{"compound": "Fm-3m Th(111) on Pm-3m ZrRu(111)", "method": "r2SCAN+rVV10", "interfacial work of separation [J/m2]": 3.93, "d_min (film–substrate) [Å]": 2.60, "contact potential V_c [eV]": -0.52}
{"compound": "orthorhombic ZrTe5(010) on a hexagonal Tc(10-10) substrate", "method": "r2SCAN+rVV10", "interfacial work of separation [J/m2]": 1.98, "d_min (film–substrate) [Å]": 2.61, "contact potential V_c [eV]": 0.06}
{"compound": "tetragonal BaTiO3(110) on a cubic CdTe(110) substrate", "method": "r2SCAN+rVV10", "interfacial work of separation [J/m2]": 0.40, "d_min (film–substrate) [Å]": 2.20}
{"compound": "tetragonal TlAlF4(001) on a cubic SrO(100) substrate", "method": "r2SCAN+rVV10", "interfacial work of separation [J/m2]": 0.418, "d_min (film–substrate) [Å]": 2.54, "interface dipole (ID) [eV]": 0.344}
{"compound": "tetragonal Ti5Se4(110) on a cubic CdS(110) substrate", "method": "r2SCAN+rVV10", "remark": "this method failed a lab check: work of separation", "interfacial work of separation [J/m2]": 0.57}
{"compound": "Mo(110) coating on LiCl(001)", "method": "r2SCAN+rVV10", "remark": "this method failed a lab check: a work of adhesion's change between two substrates", "interfacial work of separation [J/m2]": 0.520, "work of adhesion (lesser of the work of separation and twice the metal surface energy) [J/m2]": 0.521, "wetting angle [degrees]": 148}
{"compound": "tetragonal RuIn3(001) on a ferroelectric orthorhombic HfO2(100) substrate", "method": "r2SCAN+rVV10", "interfacial work of separation [J/m2]": 0.66, "d_min (film–substrate) [Å]": 2.25, "interface dipole (ID) [eV]": 0.00}
{"compound": "cubic V3Sn(100) on a C49 ZrSi2(010) substrate", "method": "r2SCAN+rVV10", "interfacial work of separation [J/m2]": 3.85, "d_min (film–substrate) [Å]": 2.26, "contact potential V_c [eV]": -1.41}
{"compound": "P-31m CaSb2O6(10-12) on I-4 ZnGa2S4(100)", "method": "r2SCAN+rVV10", "interfacial work of separation [J/m2]": 0.66, "d_min (film–substrate) [Å]": 1.90, "interface dipole (ID) [eV]": -1.10}
{"compound": "Fm-3m DyH2(111) on Fm-3m HfO2(111)", "method": "r2SCAN+rVV10", "remark": "this method failed a lab check: work of separation", "interfacial work of separation [J/m2]": 2.02}
{"compound": "orthorhombic TiGe2(111) on a monoclinic ZrTe3(001) substrate", "method": "r2SCAN+rVV10", "interfacial work of separation [J/m2]": 0.58, "d_min (film–substrate) [Å]": 2.85, "contact potential V_c [eV]": -0.41}
{"compound": "cubic AlAs(110) on a cubic FeSi(110) substrate", "method": "r2SCAN+rVV10", "interfacial work of separation [J/m2]": 1.87, "d_min (film–substrate) [Å]": 2.30, "interface dipole (ID) [eV]": -0.96}
{"compound": "hexagonal GaS(0001) on a rhombohedral AlF3(0001) substrate", "method": "r2SCAN+rVV10", "interfacial work of separation [J/m2]": 0.149, "d_min (film–substrate) [Å]": 3.01, "interface dipole (ID) [eV]": -0.0465}
{"compound": "P4/nmm BiOF(001) on Fm-3m PbS(100)", "method": "r2SCAN+rVV10", "interfacial work of separation [J/m2]": 0.425, "d_min (film–substrate) [Å]": 2.67, "interface dipole (ID) [eV]": -0.201}
{"compound": "c-BN(110) on a X1-La2SiO5(100) substrate", "method": "r2SCAN+rVV10", "interfacial work of separation [J/m2]": 1.14, "d_min (film–substrate) [Å]": 1.53, "interface dipole (ID) [eV]": 2.79}
{"compound": "rhombohedral CaMgC2O6(10-14) on a monoclinic Te2O5(100) substrate", "method": "r2SCAN+rVV10", "interfacial work of separation [J/m2]": 1.01, "d_min (film–substrate) [Å]": 1.97, "interface dipole (ID) [eV]": -1.81}
{"compound": "fcc Au(110) on a β-FeSi2(110) substrate", "method": "r2SCAN+rVV10", "remark": "this method failed a lab check: work of separation", "interfacial work of separation [J/m2]": 2.70}
{"compound": "trigonal CaMg2Bi2(0001) on a trigonal Ge2Sb2Te5(0001) substrate", "method": "r2SCAN+rVV10", "interfacial work of separation [J/m2]": 0.43, "d_min (film–substrate) [Å]": 3.00}
{"compound": "rhombohedral CaCN2(01-12) on a TiO2(110) [P42/mnm] substrate", "method": "r2SCAN+rVV10", "interfacial work of separation [J/m2]": 0.69, "d_min (film–substrate) [Å]": 1.98, "interface dipole (ID) [eV]": -0.81}
{"compound": "Ag(001) coating on HfSiO4(100)", "method": "r2SCAN+rVV10", "remark": "this method failed a lab check: a work of adhesion's change between two substrates", "interfacial work of separation [J/m2]": 0.72, "work of adhesion (lesser of the work of separation and twice the metal surface energy) [J/m2]": 0.72, "wetting angle [degrees]": 116}
{"compound": "rhombohedral CaCN2(11-20) on an orthorhombic Ba3P4(010) substrate", "method": "r2SCAN+rVV10", "interfacial work of separation [J/m2]": 0.95, "d_min (film–substrate) [Å]": 2.74, "interface dipole (ID) [eV]": -0.36}
{"compound": "tetragonal MnO2(100) on a monoclinic Al2O3(100) substrate", "method": "r2SCAN+rVV10", "interfacial work of separation [J/m2]": 0.92, "d_min (film–substrate) [Å]": 1.83, "interface dipole (ID) [eV]": 1.00}
{"compound": "TiO2(110) [P42/mnm] on a zircon-type ZrSiO4(100) substrate", "method": "r2SCAN+rVV10", "interfacial work of separation [J/m2]": 0.74, "d_min (film–substrate) [Å]": 2.11, "interface dipole (ID) [eV]": 0.40}
{"compound": "cubic AlP(110) on an orthorhombic AlInN2(100) [wurtzite (11-20)] substrate", "method": "r2SCAN+rVV10", "interfacial work of separation [J/m2]": 1.74, "d_min (film–substrate) [Å]": 1.81, "interface dipole (ID) [eV]": 1.48}
{"compound": "tetragonal InGaSb2(112) [zincblende (110)] on a tetragonal Th2N2Te(103) substrate", "method": "r2SCAN+rVV10", "interfacial work of separation [J/m2]": 0.782, "d_min (film–substrate) [Å]": 1.99, "interface dipole (ID) [eV]": 1.16}
{"compound": "cubic SrMg(110) on a rhombohedral LiPb(11-20) substrate", "method": "r2SCAN+rVV10", "interfacial work of separation [J/m2]": 1.19, "d_min (film–substrate) [Å]": 3.07, "contact potential V_c [eV]": -0.86}
{"compound": "cubic Nb3Al2C(110) on a hexagonal Re(0001) substrate", "method": "r2SCAN+rVV10", "interfacial work of separation [J/m2]": 4.28, "d_min (film–substrate) [Å]": 2.11, "contact potential V_c [eV]": -0.97}
{"compound": "R-3m KErTe2(10-14) on I-42d CuGaS2(101)", "method": "r2SCAN+rVV10", "interfacial work of separation [J/m2]": 0.638, "d_min (film–substrate) [Å]": 2.50, "interface dipole (ID) [eV]": -0.921}
{"compound": "fcc Au(100) on an orthorhombic CaSc2O4(001) substrate", "method": "r2SCAN+rVV10", "remark": "this method failed a lab check: work of separation", "interfacial work of separation [J/m2]": 1.12}
{"compound": "cubic CaS(100) on a rhombohedral NaInSe2(10-14) substrate", "method": "r2SCAN+rVV10", "interfacial work of separation [J/m2]": 0.927, "d_min (film–substrate) [Å]": 2.77, "interface dipole (ID) [eV]": -0.959}
{"compound": "orthorhombic Ag3Sn(001) on a bcc Cs(100) substrate", "method": "r2SCAN+rVV10", "interfacial work of separation [J/m2]": 0.940, "d_min (film–substrate) [Å]": 3.39, "contact potential V_c [eV]": 2.36}
{"compound": "cubic KMgF3(100) on a tetragonal BiOBr(001) substrate", "method": "r2SCAN+rVV10", "interfacial work of separation [J/m2]": 0.321, "d_min (film–substrate) [Å]": 2.94, "interface dipole (ID) [eV]": 0.516}